{"formula": "MgDyLaBaS₅", "sg": "Cmc2₁, no. 36", "xc": "DFT (PBE)", "conventional cell volume [Å³]": 884.2, "number of formula units Z": 4}
{"formula": "Nb2TaMo", "sg": "Fm-3m", "xc": "DFT (PBEsol)", "conventional cell volume (Z = 4) [Å³]": 269.8}